Within r2SCAN meta-GGA, Mn<sub>3</sub>WB<sub>4</sub> [P2<sub>1</sub>/m] is found to have a total magnetic moment per atom of 0.93 μ_B/atom.